crystal, space group, case, method, result, measured
RuIr3, P63/mmc, -, "r²SCAN, harmonic", ratio of the lowest phonon gap's upper edge to its lower (1 if there is no gap) by r2SCAN 1; zero-point energy by r2SCAN 29.0 meV per atom; vibrational entropy at 298 K by r2SCAN 134.8 J/(mol K), -
GaP, -, -, "r²SCAN+rVV10, harmonic", ratio of the lowest phonon gap's upper edge to its lower (1 if there is no gap) by r2SCAN 1.31; zero-point energy by r2SCAN 47.1 meV per atom; vibrational entropy at 298 K by r2SCAN 50.8 J/(mol K), "standard entropy = 54.89 J/(mol K) (zincblende, 298 K)"
Mg₁₆TiAl₁₂, "I4̄3m, #217", element: Ti, "r²SCAN, harmonic", ratio of the lowest phonon gap's upper edge to its lower (1 if there is no gap) by r2SCAN 1.06; zero-point energy by r2SCAN 37.9 meV per atom; vibrational entropy at 298 K by r2SCAN 818 J/(mol K); mean frequency of Ti's vibrations by r2SCAN 120 cm⁻¹; mean force constant of Ti by r2SCAN 45 N/m; root-mean-square displacement of Ti along one axis at 0 K by r2SCAN 0.0588 Å, -
BiAl(BO₃)₂, "R3̄, #148", -, "r²SCAN, harmonic", ratio of the lowest phonon gap's upper edge to its lower (1 if there is no gap) by r2SCAN 1.1; zero-point energy by r2SCAN 100.0 meV per atom; vibrational entropy at 298 K by r2SCAN 151 J/(mol K), -
AgCdAlTe₃, "Cm, #8", -, "r²SCAN+rVV10, harmonic", ratio of the lowest phonon gap's upper edge to its lower (1 if there is no gap) by r2SCAN 1.48; zero-point energy by r2SCAN 23.9 meV per atom; vibrational entropy at 298 K by r2SCAN 264.6 J/(mol K), -
Mg2Ni4SnSb, P4/mmm, -, "r²SCAN, harmonic", ratio of the lowest phonon gap's upper edge to its lower (1 if there is no gap) by r2SCAN 1.52; zero-point energy by r2SCAN 30.8 meV per atom; vibrational entropy at 298 K by r2SCAN 274.4 J/(mol K), -
LuB₂C₂, "Pbam, #55", -, "r²SCAN, harmonic", ratio of the lowest phonon gap's upper edge to its lower (1 if there is no gap) by r2SCAN 1.53; zero-point energy by r2SCAN 111.6 meV per atom; vibrational entropy at 298 K by r2SCAN 62.5 J/(mol K), -
Sc₅Ta₂N₈, "C2/m, #12", -, "r²SCAN, harmonic", ratio of the lowest phonon gap's upper edge to its lower (1 if there is no gap) by r2SCAN 1; zero-point energy by r2SCAN 71.3 meV per atom; vibrational entropy at 298 K by r2SCAN 246 J/(mol K), -
GaGe2Sb, R3m, -, "r²SCAN, harmonic", ratio of the lowest phonon gap's upper edge to its lower (1 if there is no gap) by r2SCAN 1; zero-point energy by r2SCAN 30.5 meV per atom; vibrational entropy at 298 K by r2SCAN 140.0 J/(mol K); harmonic heat capacity per volume at 298 K by r2SCAN 1.504 MJ/(m³·K), -
KVO₃, "Pbcm, #57", -, "r²SCAN, harmonic", ratio of the lowest phonon gap's upper edge to its lower (1 if there is no gap) by r2SCAN 1.26; zero-point energy by r2SCAN 65.8 meV per atom; vibrational entropy at 298 K by r2SCAN 126.0 J/(mol K), -
KCr₂Te₄, "R3̄m, #166", -, "r²SCAN+rVV10, harmonic", ratio of the lowest phonon gap's upper edge to its lower (1 if there is no gap) by r2SCAN 1.3; zero-point energy by r2SCAN 24.0 meV per atom; vibrational entropy at 298 K by r2SCAN 280.0 J/(mol K), -
Ni₄Be₂GeSi, "P4/mmm, #123", -, "r²SCAN, harmonic", ratio of the lowest phonon gap's upper edge to its lower (1 if there is no gap) by r2SCAN 1.22; zero-point energy by r2SCAN 45.8 meV per atom; vibrational entropy at 298 K by r2SCAN 204.8 J/(mol K); harmonic heat capacity per volume at 298 K by r2SCAN 3.57 MJ/(m³·K), -
Ca₅V₃O₁₃, "P6₃/m, #176", -, "harmonic phonons (r²SCAN, with PBEsol+U's Born charges)", ratio of the lowest phonon gap's upper edge to its lower (1 if there is no gap) by r2SCAN 1.06; zero-point energy by r2SCAN 67.5 meV per atom; vibrational entropy at 298 K by r2SCAN 445 J/(mol K); harmonic heat capacity at 298 K by r2SCAN 399 J/(mol K), -
LaAl₂N₃, "Cmc2₁, #36", -, "r²SCAN, harmonic", ratio of the lowest phonon gap's upper edge to its lower (1 if there is no gap) by r2SCAN 1.08; zero-point energy by r2SCAN 79.0 meV per atom; vibrational entropy at 298 K by r2SCAN 100.2 J/(mol K), -
GdNi₄B, "P6/mmm, #191", -, "r²SCAN, harmonic", ratio of the lowest phonon gap's upper edge to its lower (1 if there is no gap) by r2SCAN 1.47; zero-point energy by r2SCAN 43.9 meV per atom; vibrational entropy at 298 K by r2SCAN 167.4 J/(mol K), -
CaZn, "Pm3̄m, #221", -, "r²SCAN, harmonic", ratio of the lowest phonon gap's upper edge to its lower (1 if there is no gap) by r2SCAN 1; zero-point energy by r2SCAN 22.7 meV per atom; vibrational entropy at 298 K by r2SCAN 81.8 J/(mol K), "CaZn (δ, Cmcm): standard entropy = 66.6 J/(mol K) (298 K)"